Calculated properties

At the r2SCAN level, AlNi6La2 (space group P-3m1) shows a G-modulus of 41.1 GPa, an elastic modulus of 109 GPa, a Poisson coefficient of 0.33, a volumetric mass density of 7.75 g cm⁻³, a B of 109 GPa and a universal anisotropy index A^U of 0.37. At the r2SCAN+rVV10 level, C4H6CuN8 (space group P21/c) shows a G-modulus of 7.7 GPa, an elastic modulus of 20.2 GPa, a Poisson coefficient of 0.31, a volumetric mass density of 1.86 g cm⁻³, a B of 13.5 GPa and a universal anisotropy index A^U of 5.1. At the r2SCAN+rVV10 level, copper antimony ditelluride (space group R-3m) shows a G-modulus of 25 GPa and an elastic modulus of 68 GPa. According to r2SCAN, GaIr2LaGe (space group P4/nmm) has a G-modulus of 47.4 GPa, an elastic modulus of 129 GPa, a Poisson coefficient of 0.36, a volumetric mass density of 11.8 g cm⁻³, a B of 155 GPa and a universal anisotropy index A^U of 0.23. According to r2SCAN, gallium orthotantalate (space group Pnc2) has a G-modulus of 85 GPa and an elastic modulus of 226 GPa. At the r2SCAN+rVV10 level, CuRb5O2S (space group P4/mmm) shows a G-modulus of 11 GPa and an elastic modulus of 28 GPa. At the r2SCAN+U level, MgMn4Ta4Nb4O24 (space group P1) shows a G-modulus of 61.4 GPa, an elastic modulus of 161 GPa, a Poisson coefficient of 0.31, a volumetric mass density of 6.52 g cm⁻³, a B of 138 GPa and a universal anisotropy index A^U of 0.36. At the r2SCAN level, Co4MnTiGe2 (space group Amm2) shows a G-modulus of 93 GPa and an elastic modulus of 240 GPa.